DFT results

hexagonal HfTe (space group P-6m2, #187) by PET-OMat-S (machine-learned potential) -> volume of the unit cell 47.25 Å³, number of atoms in the cell 2
Ca2LaRuO6 (space group R-3) by MACE-MPA-0 (machine-learned potential) (remark: not the ground state) -> volume of the unit cell (hexagonal axes) 428.1 Å³, number of atoms in the cell 30
orthorhombic Al2NP (space group Pmma, #51) by r2SCAN+D3(BJ) -> volume of the unit cell 112.7 Å³, number of atoms in the cell 8
cubic CrMoS6 (space group Fm-3m, #225) by PET-OMat-S (machine-learned potential) -> volume of the unit cell (Z = 4) 771.2 Å³
In4P3Bi (space group P-43m) by mBEEF -> volume of the unit cell (8 atoms) 230.0 Å³, volume per atom 28.75 Å³
tetragonal TaP (space group I41md, #109) by PET-MAD-S 1.6 (machine-learned potential) -> volume of the unit cell 125.4 Å³, number of formula units Z 4
V4Ni2P3 (space group Amm2) by GGA-PBEsol -> volume of the unit cell 209.6 Å³, number of formula units Z 2, volume per atom 11.64 Å³
hexagonal NbN (space group P63mc, #186) by GGA-PBEsol -> volume of the unit cell (Z = 2) 51.73 Å³, volume per atom 12.93 Å³
rhombohedral GaYH6 (space group R-3m, #166) by PET-MAD-S 1.6 (machine-learned potential) -> volume of the unit cell (hexagonal axes) 196.6 Å³, number of atoms in the cell 24
LiCuS (space group P42/mmc) by r²SCAN -> volume of the unit cell 85.81 Å³, number of formula units Z 2
monoclinic SnSb2O8H2 (space group C2/m, #12) by r2SCAN+rVV10 -> volume of the unit cell 275.3 Å³, number of atoms in the cell 26
cubic Te (space group Pm-3m, #221) by SevenNet-l3i5 (machine-learned potential) -> volume of the unit cell (1 atom) 32.67 Å³